Simulation summary

We ran DFT (r2SCAN) on Sc2ZnGa2 (C2/m) and found that its intraband plasma frequency is 2.96 eV, its Fermi velocity v_F (rms) is 3.77 ×10⁵ m/s, its product of electrical resistivity ρ and carrier mean free path λ is 23.0 ×10⁻¹⁶ Ω m², its ħω_p,min is 2.72 eV, its highest plasma frequency ω_p in any direction is 3.16 eV and its figure of merit ρλ along the optimal transport axis is 21.3 ×10⁻¹⁶ Ω m².

When Hf5MnRu4 (No. 123) is calculated with DFT (r2SCAN), the intraband plasma frequency is 4.08 eV, the Fermi velocity v_F (rms) is 5.87 ×10⁵ m/s, the product of electrical resistivity ρ and carrier mean free path λ is 20.6 ×10⁻¹⁶ Ω m², the ħω_p,min is 3.11 eV, the highest plasma frequency ω_p in any direction is 4.49 eV and the figure of merit ρλ along the optimal transport axis is 16.9 ×10⁻¹⁶ Ω m².

When Sc2Cu5Zn12 (No. 166) is calculated with DFT (r2SCAN), the intraband plasma frequency is 4.45 eV, the Fermi velocity v_F (rms) is 5.52 ×10⁵ m/s, the product of electrical resistivity ρ and carrier mean free path λ is 14.8 ×10⁻¹⁶ Ω m², the ħω_p,min is 4.15 eV, the highest plasma frequency ω_p in any direction is 4.98 eV and the figure of merit ρλ along the optimal transport axis is 11.8 ×10⁻¹⁶ Ω m².

When ScZr5P6 (C2/m) is calculated with DFT (r2SCAN), the intraband plasma frequency is 5.06 eV, the Fermi velocity v_F (rms) is 6.63 ×10⁵ m/s, the product of electrical resistivity ρ and carrier mean free path λ is 13.6 ×10⁻¹⁶ Ω m², the ħω_p,min is 4.53 eV, the highest plasma frequency ω_p in any direction is 5.33 eV and the figure of merit ρλ along the optimal transport axis is 12.2 ×10⁻¹⁶ Ω m².

We ran DFT (r2SCAN) on Co2AsTe (P-6m2) and found that its intraband plasma frequency is 4.31 eV, its Fermi velocity v_F (rms) is 4.73 ×10⁵ m/s, its product of electrical resistivity ρ and carrier mean free path λ is 14.4 ×10⁻¹⁶ Ω m², its ħω_p,min is 4.15 eV, its highest plasma frequency ω_p in any direction is 4.38 eV and its figure of merit ρλ along the optimal transport axis is 13.8 ×10⁻¹⁶ Ω m².

When Ti3S4 (No. 176) is calculated with DFT (r2SCAN), the intraband plasma frequency is 1.84 eV, the Fermi velocity v_F (rms) is 3.02 ×10⁵ m/s, the product of electrical resistivity ρ and carrier mean free path λ is 46.2 ×10⁻¹⁶ Ω m², the ħω_p,min is 1.66 eV, the highest plasma frequency ω_p in any direction is 1.92 eV and the figure of merit ρλ along the optimal transport axis is 42.5 ×10⁻¹⁶ Ω m².

When CaRhZnGa2 (I-4m2) is calculated with DFT (r2SCAN), the intraband plasma frequency is 5.53 eV, the Fermi velocity v_F (rms) is 6.49 ×10⁵ m/s, the product of electrical resistivity ρ and carrier mean free path λ is 11.0 ×10⁻¹⁶ Ω m², the ħω_p,min is 4.70 eV, the highest plasma frequency ω_p in any direction is 5.90 eV and the figure of merit ρλ along the optimal transport axis is 9.90 ×10⁻¹⁶ Ω m².

We ran DFT (r2SCAN) on Pd14AgAl (No. 38) and found that its intraband plasma frequency is 4.16 eV, its Fermi velocity v_F (rms) is 3.03 ×10⁵ m/s, its product of electrical resistivity ρ and carrier mean free path λ is 10.6 ×10⁻¹⁶ Ω m², its ħω_p,min is 3.17 eV, its highest plasma frequency ω_p in any direction is 4.77 eV and its figure of merit ρλ along the optimal transport axis is 8.28 ×10⁻¹⁶ Ω m².